* intermetallic TiV2Re3 in P4/mmm, #123: r²SCAN electric field gradient Vzz at Ti 0.54 ×10²¹ V/m², EFG asymmetry parameter η at the Ti site 0.00, magnitude of the Ti quadrupole coupling constant 3.20 MHz, highest Ti NQR frequency 0.685 MHz, electric field gradient Vzz at V -0.43 ×10²¹ V/m², EFG asymmetry parameter η at the V site 0.00
* strontium nickel boride Sr2Ni5B4 in C2/m, #12: r²SCAN B0 126 GPa
* magnesium zinc silicide Mg14ZnSi in Amm2, #38: r²SCAN plasma frequency 5.08 eV, rms Fermi velocity ⟨v_F²⟩^(1/2) 7.34 ×10⁵ m/s, λ × ρ0 14.8 ×10⁻¹⁶ Ω m², minimum plasma frequency 4.97 eV, maximum Drude plasma frequency 5.13 eV, figure of merit ρλ along the optimal transport axis 14.5 ×10⁻¹⁶ Ω m²
* MnAsSe in P21/c: r²SCAN worst-axis ρ0λ 52.2 ×10⁻¹⁶ Ω m², spin polarization of the current 100 %
* Zn2MnSnO6 in P1: r2SCAN+U+rVV10 ρ 6.14 g cm⁻³, energy relative to competing phases 46 meV/atom
* FrSr2IO6 in R3, #146: HSE06 calculated bandgap 4.2 eV
* C15H14Cl2FNO3 in P-1: r2SCAN+rVV10 energy above the convex hull 298 meV/atom, E_coh 4.84 eV/atom, ρ 1.55 g cm⁻³
* cobalt bromide CoBr3 in C2/m, #12, on the lattice of RhBr3: GW (G0W0 from HSE06) calculated bandgap 3.6 eV